DFT-PBE predicts that C3Si in No. 160 has a cell volume (hexagonal axes) of 98.28 Å³ and a number of atoms in the cell of 12.
DFT-PBEsol predicts that rhombohedral KNbO3 in R3m has a cell volume (hexagonal axes, Z = 3) of 192.6 Å³.
rVV10 predicts that AsO in No. 2 has a cell volume of 63.78 Å³ and a number of formula units Z of 2.
DFT-PBE gives In in No. 139 a cell volume (2 atoms) of 55.03 Å³.
DFT-HSE06 gives In2GaP2Sb in No. 44 a cell volume of 318.8 Å³ and a number of atoms in the cell of 12.
DFT-r2SCAN gives Cu2ZnO2 in P21 a cell volume (80 atoms) of 971.2 Å³.
LC-ωPBE predicts that In2Ga4NP4As in No. 1 has a cell volume (12 atoms) of 235.7 Å³ and a volume per atom of 19.64 Å³.
PBE+D3(BJ) gives SnGeS2Se2 in No. 6 a cell volume of 134.0 Å³, a number of formula units Z of 1 and a volume per atom of 22.34 Å³.
GFN1-xTB (tight binding) gives Si3Ge in P-4m2 a cell volume (4 atoms) of 90.22 Å³.
DFT (LDA) predicts that AlB2 in P6/mmm has a cell volume (Z = 1) of 24.73 Å³.
DFT-HSE06 predicts that YPdAgGe2 in No. 119 has a cell volume (Z = 2) of 188.1 Å³.
DFT-PBEsol predicts that Be3Hg2ZnTe6 in P3m1 has a cell volume (Z = 1) of 322.9 Å³.